First-principles data

According to r2SCAN+rVV10, non-crystalline In₀.₆₅Ga₀.₃₅O₁.₅ (remark: a learned potential made the glass) has a harmonic vibrational heat capacity per unit mass at 100 K of 0.176 J/(g K), a harmonic vibrational heat capacity per unit mass at 150 K of 0.255 J/(g K), a harmonic vibrational heat capacity per unit mass at 200 K of 0.316 J/(g K), a harmonic vibrational heat capacity per unit mass at 250 K of 0.362 J/(g K), a harmonic vibrational heat capacity per unit mass at 300 K of 0.394 J/(g K) and a harmonic vibrational heat capacity per unit mass at 400 K of 0.435 J/(g K). According to PBEsol, orthorhombic CdLuNO in Pmma (in the unit cell of MgLuNO) has a lowest Γ-point phonon frequency excluding acoustic modes (imaginary reported as negative) of 25.45 1/cm. At the r2SCAN level, triclinic CuNa₂O₈Se₂ in P1̄ shows a cell volume per atom of 14 Å³ per atom. At the HSE06 level, a (11-20) film of MgZnIn (about 9 Å thick, with Tl for the outermost In) shows an E_vac − EF of 4.1 eV. According to r2SCAN, triclinic Cl₆Gd₃N in P1̄ has a principal component of the electric field gradient at the nitrogen site of 0.62 ×10²¹ V/m², a η of the EFG at N of 0.90, a magnitude of the N quadrupole coupling constant of 0.306 MHz and a highest nuclear quadrupole resonance frequency of nitrogen of 0.299 MHz. According to r2SCAN, SrRuRh2Ga4 in R-3m has an imaginary part of the dielectric constant due to interband transitions at 3 eV of 11 and an imaginary part of the dielectric constant due to interband transitions at 5 eV of 5.5. According to r2SCAN+rVV10, triclinic C₁₇H₁₃AgClN₃O₄S in P1̄ has a principal component of the electric field gradient at the chlorine site of 35.6 ×10²¹ V/m², a η of the EFG at Cl of 0.17, a magnitude of the Cl quadrupole coupling constant of 70.2 MHz and a highest nuclear quadrupole resonance frequency of chlorine of 35.3 MHz. At the r2SCAN level, monoclinic Au₈Ge₂Mg in C2/m shows a N(EF) of 0.33 per eV per atom. At the PBEsol level, tetragonal AgGeInTe₄ in I4̄ (remark: doubtful) shows a me* of 0.11 m0. According to HSE06+SOC, mobile electrons in orthorhombic Hg₂MgS₃ in Imm2 has a Seebeck coefficient S at T = 900 K and doping concentration 1e+18 cm⁻³ of -408 μV/K, a Seebeck coefficient S at T = 900 K and doping concentration 1e+19 cm⁻³ of -218 μV/K and a Seebeck coefficient S at T = 900 K and doping concentration 1e+20 cm⁻³ of -79 μV/K. At the HSE06+D3 level, Er2SeS2 in Immm (remark: 4f levels left out) shows a theoretical band-gap energy of 2.5 eV. At the r2SCAN+U and HSE06 level, BaMoF6 in P-1 shows a static k value of 9. At the r2SCAN level, the B–As complex (B(Ge)–As(Si)) in zinc blende GeSi (ordered alloy) shows a binding energy (isolated defects minus complex) for (As(Si)-B(Ge))× from As(Si)• + B(Ge)′ of 0.27 eV. At the r2SCAN+rVV10 level, non-crystalline Zr₀.₅₆Ba₀.₄₄O₁.₅₆ (remark: a learned potential made the glass) shows a minimum thermal conductivity at 300 K (Cahill-Pohl model) of 0.72 W/(m K), a Cahill-Pohl lower limit to the thermal conductivity at high T of 0.78 W/(m K), a longitudinal sound speed cL of 4.54 km/s and a transverse sound velocity vt of 2.32 km/s. According to r2SCAN, tetragonal Hf₅IrZn₄ in P4/mmm has a cell volume per atom of 18 Å³ per atom. According to r2SCAN, the (100) surface of tetragonal CoGa₅U in P4/mmm (terminated by 3 Ga, with UCoGa₂ beneath) has an E_vac − EF of 4.5 eV.